Task: estimate the DFT (LDA) result for In1 Pd3 (space group P4/mmm).
Answer: conventional cell volume (12 atoms) 182.2 Å³